When Se substituting for As (site 1 of 3) in Ga7BAs4Sb4 (Amm2) (1 in 8) is calculated with OFR2 (remark: doubtful: it includes the strain energy of another functional's geometry), the energy of substitution is 0.34 eV. When a Li_Zn center in Zn2Pt3La2 (P2_1/m) (1 in every 8 substituted) is calculated with DFT-r2SCAN, the energy of substitution is 0.16 eV. We ran DFT-HSE06 on Ti substituting for Zr in ZrNi2Si2 (I4/mmm) (1 in 5) and found that its energy of substitution is 1.21 eV. We ran MS1 on a Hg_Ga center (site 1 of 2) in GaIn2Sb3 (P3m1) (1 in every 8 substituted) (remark: doubtful: it includes the strain energy of another functional's geometry) and found that its energy of substitution is 0.37 eV. When Hg substituting for In (4-fold site) in MgLa2Zn4In3 (C222) (1 in 9) is calculated with r²SCAN+SOC (remark: doubtful: it includes the strain energy of another functional's geometry), the energy of substitution is 0.27 eV. When an Ag_Ru center in Ru2MoTi3 (P4/mmm) (1 in every 8 substituted) is calculated with r²SCAN+rVV10, the energy of substitution is 1.96 eV. When a Ga_Ti center in A15 IrTi3 (1 in every 24 substituted) is calculated with DFT-r2SCAN, the energy of substitution is -0.36 eV. We ran DFT-HSE06 on Fe substituting for Cu in stannite Cu2ZnGeS4 (I-42m) (1 in 10) (remark: doubtful: it includes the strain energy of another functional's geometry) and found that its energy of substitution is 0.35 eV. When N substituting for O (next to 1 Ti and 2 V) in TiVO4 (I41md) (1 in 24) is calculated with DFT-r2SCAN, the energy of substitution is 3.41 eV. We ran DFT-PBEsol on a Zr_Ti center (site 2 of 2) in Ti3C2N (C2/m) (1 in every 15 substituted) and found that its energy of substitution is 0.57 eV. When a F_Cl center (2-fold site) in IrNaK2Cl6 (I4/m) (1 in every 18 substituted) is calculated with DFT-r2SCAN, the energy of substitution is -1.31 eV. When an Al_B center (3-fold site) in Nb3B4 (C2/m) (1 in every 20 substituted) is calculated with BEEF-vdW (remark: doubtful: it includes the strain energy of another functional's geometry), the energy of substitution is 3.33 eV.